Simulation summary

With r²SCAN, we obtain for HgMgSi$_2$As$_4$ in I$\bar{4}$ a unit-cell volume of 378.7 Å³ and a number of formula units Z of 2.
With r2SCAN+rVV10, we obtain for C16H4F10N4 in P-1 a unit-cell volume (Z = 1) of 350.2 Å³.
With r²SCAN, we obtain for Pd16N in Im-3m a unit-cell volume (34 atoms) of 495.7 Å³.
Calculations on PtMg$_7$Ag$_{16}$Si$_8$Se$_{32}$ in P$\bar{4}$2m with HSEsol yield a unit-cell volume (64 atoms) of 1559 Å³.
With GGA-PBEsol, we obtain for TiMo3C2P2 in P3m1 a unit-cell volume of 98.22 Å³ and a number of formula units Z of 1.
With GGA-PBEsol, we obtain for Ag$_4$Pt$_3$Cu$_2$ in Imm2 a unit-cell volume (18 atoms) of 268.5 Å³.
With B1WC, we obtain for ScAl4P5 in I-4 a unit-cell volume of 424.8 Å³, a number of atoms in the cell of 20 and a volume per atom of 21.24 Å³.
Calculations on SnSrS$_2$ in P4/mmm with r²SCAN yield a unit-cell volume (4 atoms) of 104.5 Å³ and a volume per atom of 26.12 Å³.